Computed values

| formula | space group | method | remark | γel [mJ/(mol K²)] |
|---|---|---|---|---|
| Ti2Se | P6_3/mmc | PBEsol+DMFT | - | 5.208 |
| Ga3CoTi2 | P6_3/mmc | PBEsol+DMFT | - | 34.836 |
| AgRhIr2 | Pmm2 | PBEsol+DMFT | - | 10.424 |
| ordered YFe2Si1.5Ge0.5 | Amm2 | PBEsol+DMFT | - | 13.430 |
| Al4CoRh2 | R-3m | PBEsol+DMFT | - | 12.810 |
| Mn4AlSnC2 | P-6m2 | PBEsol+DMFT | not the ground state | 96.08 |
| Ti2ScB4 | Immm | PBEsol+DMFT | - | 8.953 |
| LuFe2Si2 | I4/mmm | PBEsol+DMFT | - | 15.385 |